Computed values

| Compound | Symmetry | Functional | Result | experiment |
|---|---|---|---|---|
| Mg2NiAuN | P4/mmm | r²SCAN | mean Bader charge (Mg) 1.67 e; mean Bader charge (Ni) 0.23 e; mean Bader charge (Au) -1.70 e; mean Bader charge (N) -1.86 e | - |
| La2Cu2ZnCd | P-3m1, No. 164 | MACE-MPA-0 (machine-learned potential) | lowest optical phonon at the zone centre (negative if imaginary) 34.01 cm⁻¹ | - |
| Pb5SnBr12 | C2/m, No. 12 | r²SCAN+rVV10 | mean Bader basin volume (Pb) 25.4 Å³; mean Bader basin volume (Sn) 23.7 Å³; mean Bader basin volume (Br) 39.2 Å³ | - |
| C14H10F2N2 | P2_1/c, No. 14 | r²SCAN+rVV10 | energy of formation -0.1 eV per atom | - |
| C2H3As | Cmc2_1, No. 36 | DFT-LDA | mean electron mass 0.92 electron masses | - |
| 413 MAX phase AlTi4N3 | - | BEEF-vdW | bulk modulus 198 GPa | bulk modulus = 216 GPa (MAX phase) |
| Sr2P2TeO9 | P-1, No. 2 | r²SCAN | volume 14 Å³ per atom | - |
| PbZrO4 | P2/c, No. 13 | HSE | computed band gap 3.3 eV | - |